First-principles data

Within r²SCAN+rVV10 with the gap of G0W0 from r²SCAN, with independent particles, cubic Ir₂Te₄Zn (space group Fd-3m, no. 227) (gap: G0W0, wavelength: 365, period: 100, width: 30, height: 150) is found to have a n (film, λ = 365 nm) of 2.90 and a thin-film extinction coefficient (k) at λ = 365 nm of 2.27.

Within r²SCAN+rVV10, with independent particles, trigonal MgS₄Ta₂ (space group P-3m1, no. 164) (gap: own, wavelength: 365, period: 100, width: 30, height: 150) is found to have a n (film, λ = 365 nm) of 3.31 and a thin-film extinction coefficient (k) at λ = 365 nm of 1.45.